Calculated properties

Within HSE06 + spin-orbit coupling, free carriers (electrons) in ordered Cu3Ta0.5Nb0.5S4 in P-4m2, No. 115 is found to have a Seebeck coefficient α for a doping density of 1e+18/cm³ at 900 K of -730 uV/K, a Seebeck coefficient α for a doping density of 1e+19/cm³ at 900 K of -531 uV/K, a Seebeck coefficient α for a doping density of 1e+20/cm³ at 900 K of -335 uV/K and a Seebeck coefficient α for a doping density of 1e+21/cm³ at 900 K of -145 uV/K. Within r²SCAN + spin-orbit coupling, positive charge carriers (holes) in YAg3Se3 in R-3, No. 148 (remark: The undoped crystal's own electrons and holes change the coefficient by 10 μV/K or more up to 10¹⁸ per cm³ at 900 K, and the second set's often at heavier doping and lower temperature too. Those values hang on the gap, and on giving electrons and holes the same relaxation time. r2SCAN usually makes a gap too narrow. HSE06 gives these bands a gap of 1.49 eV) is found to have a Seebeck coefficient α for a doping density of 1e+18/cm³ at 900 K of 670 uV/K, a Seebeck coefficient α for a doping density of 1e+19/cm³ at 900 K of 507 uV/K, a Seebeck coefficient α for a doping density of 1e+20/cm³ at 900 K of 312 uV/K and a Seebeck coefficient α for a doping density of 1e+21/cm³ at 900 K of 132 uV/K. Within HSE06 + spin-orbit coupling, positive charge carriers (holes) in Zn3BeTe4 in I-42m, No. 121 is found to have a Seebeck coefficient α for a doping density of 1e+18/cm³ at 900 K of 605 uV/K, a Seebeck coefficient α for a doping density of 1e+19/cm³ at 900 K of 408 uV/K, a Seebeck coefficient α for a doping density of 1e+20/cm³ at 900 K of 219 uV/K and a Seebeck coefficient α for a doping density of 1e+21/cm³ at 900 K of 82 uV/K. Free carriers (electrons) in CuGaSiSe4 in I-4, No. 82 was studied in r²SCAN + spin-orbit coupling, where its Seebeck coefficient α for a doping density of 1e+18/cm³ at 900 K equals -563 uV/K, its Seebeck coefficient α for a doping density of 1e+19/cm³ at 900 K equals -371 uV/K, its Seebeck coefficient α for a doping density of 1e+20/cm³ at 900 K equals -209 uV/K and its Seebeck coefficient α for a doping density of 1e+21/cm³ at 900 K equals -103 uV/K. Within r²SCAN + spin-orbit coupling, free carriers (electrons) in double perovskite Cs2KBiF6 (remark: The electrons are so heavy that they may hop rather than move in bands, which the calculation assumes) is found to have a Seebeck coefficient α for a doping density of 1e+18/cm³ at 900 K of -784 uV/K, a Seebeck coefficient α for a doping density of 1e+19/cm³ at 900 K of -585 uV/K, a Seebeck coefficient α for a doping density of 1e+20/cm³ at 900 K of -386 uV/K and a Seebeck coefficient α for a doping density of 1e+21/cm³ at 900 K of -180 uV/K. Within HSE06 + spin-orbit coupling, positive charge carriers (holes) in Cu3VTe3S in R3m, No. 160 is found to have a Seebeck coefficient α for a doping density of 1e+18/cm³ at 900 K of 491 uV/K, a Seebeck coefficient α for a doping density of 1e+19/cm³ at 900 K of 346 uV/K, a Seebeck coefficient α for a doping density of 1e+20/cm³ at 900 K of 177 uV/K and a Seebeck coefficient α for a doping density of 1e+21/cm³ at 900 K of 97 uV/K. Positive charge carriers (holes) in Ca2GaNbO6 in C2/m, No. 12 was studied in r²SCAN + spin-orbit coupling, where its Seebeck coefficient α for a doping density of 1e+18/cm³ at 900 K equals 818 uV/K, its Seebeck coefficient α for a doping density of 1e+19/cm³ at 900 K equals 620 uV/K, its Seebeck coefficient α for a doping density of 1e+20/cm³ at 900 K equals 424 uV/K and its Seebeck coefficient α for a doping density of 1e+21/cm³ at 900 K equals 239 uV/K. Within r²SCAN + spin-orbit coupling, free carriers (electrons) in In2ThBr6 in C2/c, No. 15 is found to have a Seebeck coefficient α for a doping density of 1e+18/cm³ at 900 K of -759 uV/K, a Seebeck coefficient α for a doping density of 1e+19/cm³ at 900 K of -561 uV/K, a Seebeck coefficient α for a doping density of 1e+20/cm³ at 900 K of -363 uV/K and a Seebeck coefficient α for a doping density of 1e+21/cm³ at 900 K of -165 uV/K. Positive charge carriers (holes) in SrLaAgTe2S in Cmcm, No. 63 was studied in HSE06 + spin-orbit coupling, where its Seebeck coefficient α for a doping density of 1e+18/cm³ at 900 K equals 613 uV/K, its Seebeck coefficient α for a doping density of 1e+19/cm³ at 900 K equals 416 uV/K, its Seebeck coefficient α for a doping density of 1e+20/cm³ at 900 K equals 231 uV/K and its Seebeck coefficient α for a doping density of 1e+21/cm³ at 900 K equals 92 uV/K. Positive charge carriers (holes) in MgPTe3 in C2/m, No. 12 was studied in HSE06 + spin-orbit coupling, where its Seebeck coefficient α for a doping density of 1e+18/cm³ at 900 K equals 697 uV/K, its Seebeck coefficient α for a doping density of 1e+19/cm³ at 900 K equals 500 uV/K, its Seebeck coefficient α for a doping density of 1e+20/cm³ at 900 K equals 304 uV/K and its Seebeck coefficient α for a doping density of 1e+21/cm³ at 900 K equals 119 uV/K. Within HSE06 + spin-orbit coupling, positive charge carriers (holes) in BaCa2Y6O12 in P-6, No. 174 (remark: The holes are so heavy that they may hop rather than move in bands, which the calculation assumes) is found to have a Seebeck coefficient α for a doping density of 1e+18/cm³ at 900 K of 845 uV/K, a Seebeck coefficient α for a doping density of 1e+19/cm³ at 900 K of 647 uV/K, a Seebeck coefficient α for a doping density of 1e+20/cm³ at 900 K of 449 uV/K and a Seebeck coefficient α for a doping density of 1e+21/cm³ at 900 K of 250 uV/K. Within r²SCAN + spin-orbit coupling, positive charge carriers (holes) in α-Ca(BH4)2 in Fddd, No. 70 is found to have a Seebeck coefficient α for a doping density of 1e+18/cm³ at 900 K of 787 uV/K, a Seebeck coefficient α for a doping density of 1e+19/cm³ at 900 K of 589 uV/K, a Seebeck coefficient α for a doping density of 1e+20/cm³ at 900 K of 391 uV/K and a Seebeck coefficient α for a doping density of 1e+21/cm³ at 900 K of 202 uV/K.